Task: estimate the DFT-r2SCAN result for IrRe₇ (Pmma).
Answer: TD-DFT optical penetration depth δp at λ = 30.4 nm 31.9 nm, TD-DFT optical penetration depth δp at λ = 58.4 nm 3.9 nm, TD-DFT reflectivity R at λ = 30.4 nm 0.38 % and TD-DFT reflectivity R at λ = 58.4 nm 48.4 %

Q: What does DFT-r2SCAN give for GaCr4Se8 (F-43m)?
A: The TD-DFT optical penetration depth δp at λ = 30.4 nm is 122.9 nm, the TD-DFT optical penetration depth δp at λ = 58.4 nm is 17.5 nm, the TD-DFT reflectivity R at λ = 30.4 nm is 0.13 % and the TD-DFT reflectivity R at λ = 58.4 nm is 9.1 %.